ordered In<sub>0.75</sub>Al<sub>0.25</sub>Sb [P3m1] / r2SCAN+rVV10 / average volume per atom 33 Å^3/atom